DFT results

optB86b-vdW predicts that LaCN₂F (Cmcm) has a volume of the unit cell of 262.8 Å³, a number of atoms in the cell of 20 and a volume per atom of 13.14 Å³. r2SCAN predicts that Co₅FeMn (P2/m) (remark: doubtful) has a volume of the unit cell of 160.9 Å³ and a number of formula units Z of 2. PBEsol predicts that Mo₃W₂Al (Pm) has a volume of the unit cell of 92.09 Å³ and a number of formula units Z of 1. r2SCAN gives Zr₄S₅O₃ (Pm) a volume of the unit cell (12 atoms) of 225.5 Å³ and a volume per atom of 18.79 Å³. PBEsol gives Te (P4/mmm) a volume of the unit cell (1 atom) of 30.99 Å³. PBEsol predicts that Zn₂NiRh₄Cr (P4/mmm) has a volume of the unit cell of 101.9 Å³, a number of atoms in the cell of 8 and a volume per atom of 12.74 Å³. GFN1-xTB (tight binding) gives In₃PAs₂ (P6₃mc) a volume of the unit cell of 330.3 Å³ and a number of formula units Z of 2. AM05 predicts that ZrN (P6₃/mmc) has a volume of the unit cell of 47.12 Å³, a number of formula units Z of 2 and a volume per atom of 11.78 Å³.